Simulation summary

Q: What does HSE06 + spin-orbit coupling give for hole-type charge carriers in Li(NH3)B3H8 (Cc, No. 9) (remark: The holes are so heavy that they may hop rather than move in bands, which the calculation assumes)?
A: The highest power factor over relaxation time (300 K) is 9.2 ×10¹⁰ W/(m K² s), the highest power factor over relaxation time (600 K) is 8.9 ×10¹⁰ W/(m K² s) and the highest power factor over relaxation time (900 K) is 9.6 ×10¹⁰ W/(m K² s).

Q: What does r2SCAN + spin-orbit coupling give for hole-type charge carriers in Bi2ZnO4 (C2/m, No. 12)?
A: The highest power factor over relaxation time (300 K) is 5.7 ×10¹⁰ W/(m K² s), the highest power factor over relaxation time (600 K) is 18 ×10¹⁰ W/(m K² s) and the highest power factor over relaxation time (900 K) is 27 ×10¹⁰ W/(m K² s).

Q: What does HSE06 + spin-orbit coupling give for free carriers (electrons) in Sr6SbP3 (P2_1/m, No. 11)?
A: The highest power factor over relaxation time (with a coefficient of at least 100 microvolt per K, 300 K) is 2.2 ×10¹⁰ W/(m K² s).

Task: estimate the HSE06 + spin-orbit coupling result for hole-type charge carriers in BaAl2GeS6 (P1, No. 1).
Answer: highest power factor over relaxation time (300 K) 14 ×10¹⁰ W/(m K² s), highest power factor over relaxation time (600 K) 23 ×10¹⁰ W/(m K² s) and highest power factor over relaxation time (900 K) 25 ×10¹⁰ W/(m K² s)

Task: estimate the HSE06 + spin-orbit coupling result for free carriers (electrons) in Cu2ScGaO4 (P-3m1, No. 164).
Answer: highest power factor over relaxation time (300 K) 2.9 ×10¹⁰ W/(m K² s), highest power factor over relaxation time (600 K) 7.8 ×10¹⁰ W/(m K² s) and highest power factor over relaxation time (900 K) 13 ×10¹⁰ W/(m K² s)

Q: What does HSE06 + spin-orbit coupling give for free carriers (electrons) in Ba4YSbO8 (Cmmm, No. 65)?
A: The highest power factor over relaxation time (300 K) is 3.1 ×10¹⁰ W/(m K² s), the highest power factor over relaxation time (600 K) is 9.3 ×10¹⁰ W/(m K² s) and the highest power factor over relaxation time (900 K) is 18 ×10¹⁰ W/(m K² s).

Q: What does r2SCAN + spin-orbit coupling give for free carriers (electrons) in La2O2Te (lanthanum oxytelluride) (I4/mmm, No. 139)?
A: The highest power factor over relaxation time (300 K) is 23 ×10¹⁰ W/(m K² s), the highest power factor over relaxation time (600 K) is 44 ×10¹⁰ W/(m K² s) and the highest power factor over relaxation time (900 K) is 54 ×10¹⁰ W/(m K² s).

Q: What does r2SCAN + spin-orbit coupling give for free carriers (electrons) in Cs2KSmCl6 (Fm-3m, No. 225)?
A: The highest power factor over relaxation time (300 K) is 14 ×10¹⁰ W/(m K² s), the highest power factor over relaxation time (600 K) is 24 ×10¹⁰ W/(m K² s) and the highest power factor over relaxation time (900 K) is 27 ×10¹⁰ W/(m K² s).

Task: estimate the HSE06 result for hole-type charge carriers in TbS2 (terbium disulfide) (P2_1/c, No. 14).
Answer: highest power factor over relaxation time (300 K) 27 ×10¹⁰ W/(m K² s), highest power factor over relaxation time (600 K) 53 ×10¹⁰ W/(m K² s) and highest power factor over relaxation time (900 K) 74 ×10¹⁰ W/(m K² s)

Task: estimate the r2SCAN + spin-orbit coupling result for hole-type charge carriers in MgCdO2 (Cm, No. 8).
Answer: highest power factor over relaxation time (300 K) 16 ×10¹⁰ W/(m K² s), highest power factor over relaxation time (600 K) 22 ×10¹⁰ W/(m K² s) and highest power factor over relaxation time (900 K) 30 ×10¹⁰ W/(m K² s)

Q: What does r2SCAN + spin-orbit coupling give for free carriers (electrons) in Ga2Se2S (Cc, No. 9)?
A: The highest power factor over relaxation time (300 K) is 3.1 ×10¹⁰ W/(m K² s), the highest power factor over relaxation time (600 K) is 19 ×10¹⁰ W/(m K² s) and the highest power factor over relaxation time (900 K) is 39 ×10¹⁰ W/(m K² s).

Q: What does HSE06 + spin-orbit coupling give for hole-type charge carriers in BiAlTeO6 (P312, No. 149)?
A: The highest power factor over relaxation time (with a coefficient of at least 100 microvolt per K, 300 K) is 6.5 ×10¹⁰ W/(m K² s) and the highest power factor over relaxation time (with a coefficient of at least 100 microvolt per K, 600 K) is 30 ×10¹⁰ W/(m K² s).

Task: estimate the HSE06 + spin-orbit coupling result for free carriers (electrons) in ZnNi(CN)4 (zinc tetracyanonickelate) (P4_2/mcm, No. 132).
Answer: highest power factor over relaxation time (300 K) 9.5 ×10¹⁰ W/(m K² s), highest power factor over relaxation time (600 K) 14 ×10¹⁰ W/(m K² s) and highest power factor over relaxation time (900 K) 17 ×10¹⁰ W/(m K² s)

Task: estimate the HSE06 + spin-orbit coupling result for free carriers (electrons) in Cu2CdSnTe2S2 (Fmm2, No. 42).
Answer: highest power factor over relaxation time (300 K) 2.8 ×10¹⁰ W/(m K² s), highest power factor over relaxation time (600 K) 8.7 ×10¹⁰ W/(m K² s) and highest power factor over relaxation time (900 K) 16 ×10¹⁰ W/(m K² s)

Task: estimate the r2SCAN + spin-orbit coupling result for free carriers (electrons) in half-Heusler TiIrAs (remark: The undoped crystal's own electrons and holes change the coefficient by 10 μV/K or more up to 10¹⁸ per cm³ at 900 K, and the second set's often at heavier doping and lower temperature too. Those values hang on the gap, and on giving electrons and holes the same relaxation time. r2SCAN usually makes a gap too narrow. HSE06 gives these bands a gap of 1.42 eV).
Answer: highest power factor over relaxation time (300 K) 38 ×10¹⁰ W/(m K² s), highest power factor over relaxation time (600 K) 97 ×10¹⁰ W/(m K² s) and highest power factor over relaxation time (900 K) 130 ×10¹⁰ W/(m K² s)

Task: estimate the r2SCAN + spin-orbit coupling result for holes in Cd2SeS (P3m1).
Answer: highest power factor over relaxation time (300 K) 5.7 ×10¹⁰ W/(m K² s), highest power factor over relaxation time (600 K) 18 ×10¹⁰ W/(m K² s) and highest power factor over relaxation time (900 K) 37 ×10¹⁰ W/(m K² s)

Q: What does r2SCAN + spin-orbit coupling give for hole-type charge carriers in CaAu2(SO4)4 (C2/m, No. 12) (remark: The holes are so heavy that they may hop rather than move in bands, which the calculation assumes)?
A: The highest power factor over relaxation time (300 K) is 5.9 ×10¹⁰ W/(m K² s), the highest power factor over relaxation time (600 K) is 6.1 ×10¹⁰ W/(m K² s) and the highest power factor over relaxation time (900 K) is 6.3 ×10¹⁰ W/(m K² s).

Q: What does r2SCAN + spin-orbit coupling give for free carriers (electrons) in scotlandite (lead sulfite)?
A: The highest power factor over relaxation time (300 K) is 12 ×10¹⁰ W/(m K² s), the highest power factor over relaxation time (600 K) is 27 ×10¹⁰ W/(m K² s) and the highest power factor over relaxation time (900 K) is 36 ×10¹⁰ W/(m K² s).

Task: estimate the HSE06 + spin-orbit coupling result for hole-type charge carriers in LaCuMgSe3 (P2_1/m, No. 11).
Answer: highest power factor over relaxation time (300 K) 7.6 ×10¹⁰ W/(m K² s), highest power factor over relaxation time (600 K) 15 ×10¹⁰ W/(m K² s) and highest power factor over relaxation time (900 K) 22 ×10¹⁰ W/(m K² s)

Q: What does r2SCAN + spin-orbit coupling give for hole-type charge carriers in Cs2PtCl4 (cesium tetrachloroplatinate) (P4/mmm, No. 123) (remark: The holes are so heavy that they may hop rather than move in bands, which the calculation assumes)?
A: The highest power factor over relaxation time (300 K) is 3.0 ×10¹⁰ W/(m K² s), the highest power factor over relaxation time (600 K) is 3.6 ×10¹⁰ W/(m K² s) and the highest power factor over relaxation time (900 K) is 3.7 ×10¹⁰ W/(m K² s).

Q: What does r2SCAN + spin-orbit coupling give for free carriers (electrons) in PbGe(PO4)2 (C2/c, No. 15)?
A: The highest power factor over relaxation time (300 K) is 3.3 ×10¹⁰ W/(m K² s), the highest power factor over relaxation time (600 K) is 6.3 ×10¹⁰ W/(m K² s) and the highest power factor over relaxation time (900 K) is 7.6 ×10¹⁰ W/(m K² s).

Task: estimate the HSE06 + spin-orbit coupling result for electrons in In3AsP2 (Cc).
Answer: highest power factor over relaxation time (300 K) 1.0 ×10¹⁰ W/(m K² s), highest power factor over relaxation time (600 K) 2.7 ×10¹⁰ W/(m K² s) and highest power factor over relaxation time (900 K) 4.9 ×10¹⁰ W/(m K² s)

Task: estimate the HSE06 + spin-orbit coupling result for free carriers (electrons) in Ca3BiAs (Pmmn, No. 59).
Answer: highest power factor over relaxation time (300 K) 15 ×10¹⁰ W/(m K² s), highest power factor over relaxation time (600 K) 36 ×10¹⁰ W/(m K² s) and highest power factor over relaxation time (900 K) 55 ×10¹⁰ W/(m K² s)

Task: estimate the r2SCAN + spin-orbit coupling result for free carriers (electrons) in 1T-hafnium disulfide (P-3m1, No. 164) (remark: The undoped crystal's own electrons and holes change the coefficient by 10 μV/K or more up to 10¹⁸ per cm³ at 900 K, and the second set's often at heavier doping and lower temperature too. Those values hang on the gap, and on giving electrons and holes the same relaxation time. r2SCAN usually makes a gap too narrow. HSE06 gives these bands a gap of 1.84 eV).
Answer: highest power factor over relaxation time (with a coefficient of at least 100 microvolt per K, 300 K) 28 ×10¹⁰ W/(m K² s)